We ran r²SCAN on orthorhombic Cr₂GaMn (Imm2) and found that its Ga NQCC (absolute value) is 7.74 MHz and its highest nuclear quadrupole resonance frequency of gallium is 4.11 MHz.